DFT results

Compound & Symmetry & Case & Functional & Remark & Result & experimental value \\
\hline
GaInCu$_2$O$_4$ & #164 & nitrogen atom occupying an oxygen lattice site, Wyckoff 2d, x = 1/3, y = 2/3, z = 0.42 & DFT-HSE06 & further charges may be stable & (0/-) acceptor level above the valence band 0.55 eV; (0/-) acceptor level below the conduction band 1.31 eV & - \\
La3S4 & I-43d & - & optB88-vdW & - & formation energy from the elements -2.3 eV/atom & formation enthalpy = -401 kcal/mol (298 K) \\
Sn$_5$CdTe$_6$ & #12 & - & DFT-r2SCAN & - & minimum distance from Sn to its nearest neighbors 3.156 Å; distance from tin to the furthest atom in its first coordination sphere 3.224 Å & - \\
RbAgFeF6 & Pnma & - & r²SCAN+U & - & maximum atomic magnetic moment μ$_{max}$ 3.99 μB; μ$_{0M}$ 0.00 T; E(lowest non-FM order) − E(FM) -118 meV per magnetic atom & - \\
C12H16B2Mg & P21/c & - & r²SCAN+rVV10 shifted to the HSE06 gap & - & long-wavelength refractive index 1.74; electronic dielectric constant 3.04; refractive index at 589 nm 1.79; long-wavelength birefringence 0.136; birefringence at 589 nm 0.152; Abbe's number 22 & - \\
Ni9AlSn2 & I4/mmm & I4/mmm order with 56% unlike pairs & DFT-r2SCAN & - & density ρ 9.095 g/cm^3; average distance from each atom to its closest neighbor 2.525 Å; lattice parameter a 5.158 Å; length of lattice vector c 21.76 Å & - \\
SrCuBi & P63/mmc & holes & r²SCAN + SOC & The undoped crystal's own electrons and holes change the coefficient by 10 μV/K or more up to 10¹⁹ per cm³ at 300 K, up to 10²⁰ at 600 K and up to 10²⁰ at 900 K, and the second set's often at heavier doping and lower temperature too. Those values, of which some even have their sign reversed, hang on the overlap, and on giving electrons and holes the same relaxation time. r2SCAN can close a real gap & S (300 K, doping 1e+18 cm⁻³) -27 μV K⁻¹; S (300 K, doping 1e+19 cm⁻³) -15 μV K⁻¹; S (300 K, doping 1e+20 cm⁻³) 30 μV K⁻¹ & - \\
SrB$_2$O$_4$ (strontium metaborate) & #60 & mobile electrons & r²SCAN + SOC & - & S (300 K, doping 1e+18 cm⁻³) -412 μV K⁻¹; S (300 K, doping 1e+19 cm⁻³) -221 μV K⁻¹; S (300 K, doping 1e+20 cm⁻³) -76 μV K⁻¹ & - \\
Cs4KReO6 & C2/m & - & DFT-r2SCAN & - & energy above the hull (EAH) 14 meV/atom; atomisation energy per atom 4.11 eV/atom; density ρ 5.63 g/cm^3; energy of formation including the spin-orbit interaction -1.762 eV/atom & - \\
Ga$_3$AlRb$_4$Si$_2$Ge$_2$ & #44 & - & WC & doubtful: the gap is so narrow that the bands may be crossed or inverted & calculated minimum direct energy gap 0.147 eV & - \\
Sr3Ag2In9 & Immm & - & DFT-r2SCAN & - & reflectivity at 450 nm 65 %; reflectivity at 550 nm 64 %; reflectivity at 633 nm 64 %; reflectivity at 650 nm 65 % & - \\
Pm-3n V3Sn(110) on Fm-3m Au(110), fit 2 & - & - & r²SCAN+rVV10 & - & interface separation energy 4.61 J/m2; shortest distance across the interface 2.56 Å; work function difference (film minus the substrate) -1.10 eV & - \\
CdI2-type hafnium disulfide & - & tantalum atom occupying a hafnium lattice site & DFT-HSE06 & further charges may be stable & (+/0) donor level above the valence band 1.30 eV; (+/0) donor level below the conduction band 0.56 eV & - \\
MnSr$_6$N$_5$ & #193 & - & DFT-r2SCAN & - & m$_e$* (∥ ab) 3.4 m₀; electron effective mass m$_e$* along the c direction 9.6 m₀ & - \\
Sr2Ga2Al & C2/m & (010) surface, 9.2 Å film & DFT-r2SCAN & - & workfunction 3.1 eV & - \\
RuK$_2$Br$_4$Cl$_2$ & #12 & - & r²SCAN+rVV10 & - & K-site V$_{zz}$ -0.47 ×10²¹ V/m²; asymmetry parameter of the electric field gradient at K 0.88; size of the K NMR quadrupolar coupling C$_Q$ 0.683 MHz; K NQR frequency ν$_{NQR}$ (highest line) 0.382 MHz; Ru-site V$_{zz}$ 17.1 ×10²¹ V/m²; asymmetry parameter of the electric field gradient at Ru 0.02 & - \\
BiSmNa$_2$S$_4$ & #10 & - & r²SCAN shifted to the HSE06 gap & - & long-wavelength refractive index 2.54; electronic dielectric constant 6.45; refractive index at 589 nm 2.74; long-wavelength birefringence 0.187; birefringence at 589 nm 0.256; Abbe's number 9.5 & - \\
La$_6$Ge$_2$Si & #71 & - & DFT-r2SCAN & - & real dielectric function ε$_1$(633 nm) -2.7; imaginary relative permittivity (2nk) at 633 nm 24 & - \\
CuPt$_2$Pd$_5$ & #139 & - & DFT-r2SCAN & - & DOS at E$_F$ with SOC 1.47 per eV per atom & - \\
Au$_6$CuPd & #123 & - & DFT-r2SCAN & - & product of resistivity and electron mean free path along the least favourable axis 10.3 ×10⁻¹⁶ Ω m² & - \\
Zn$_4$P$_6$S$_{18}$ & #12 & - & r²SCAN+rVV10 & - & one-dimensional rms displacement of Zn atoms at 298 K 0.136 Å; one-dimensional rms displacement of P atoms at 298 K 0.119 Å; one-dimensional rms displacement of S atoms at 298 K 0.141 Å & - \\
VZrHfTe$_6$ & #146 & - & rVV10 & - & electronic DOS in a window of about ±0.2 eV centered on the Fermi energy 0.539 states/eV per atom; near-E$_F$ spin polarization 65.16 %; max. atomic spin moment m$_s$ 1.725 μB & - \\
PbS & Cmcm & (010) surface & r²SCAN+rVV10 & - & surface IP 4.6 eV & PbS (Fm-3m): surface ionisation energy = 5 eV (photoemission threshold) \\
S-Ge-Sb glass (30 at.% Ge and 21 at.% Sb, balance S) & - & - & r²SCAN+rVV10 & a learned potential made the glass & harmonic lattice specific heat C$_V$ at 100 K 0.236 J/(g K); harmonic lattice specific heat C$_V$ at 150 K 0.297 J/(g K); harmonic lattice specific heat C$_V$ at 200 K 0.332 J/(g K); harmonic lattice specific heat C$_V$ at 250 K 0.351 J/(g K); harmonic lattice specific heat C$_V$ at 300 K 0.363 J/(g K); harmonic lattice specific heat C$_V$ at 400 K 0.377 J/(g K) & - \\